stannite GaZn₂CuSe₄, neutral Se-site vacancy; HSE; M_tot(with vacancy) − M_tot(pristine): 0.00 Bohr magnetons
zinc blende GaAs (space group F4̄3m, cubic), neutral Ga-site vacancy; r²SCAN; M_tot(with vacancy) − M_tot(pristine): 0.00 Bohr magnetons
CeRhAl (space group Pnma), neutral Al vacancy; r²SCAN; M_tot(with vacancy) − M_tot(pristine): 0.56 Bohr magnetons
AuAc₂Rb₃S₄ (space group P2₁/c, monoclinic), neutral S-site vacancy; r²SCAN; M_tot(with vacancy) − M_tot(pristine): 0.00 Bohr magnetons
Mo₄In₂N₃ (space group P6̄m2, hexagonal), neutral In-site vacancy; r²SCAN; M_tot(with vacancy) − M_tot(pristine): 0.00 Bohr magnetons
HgMg₂Te₃ (space group Cc, monoclinic), neutral Te-site vacancy; r2SCAN+rVV10; M_tot(with vacancy) − M_tot(pristine): 0.00 Bohr magnetons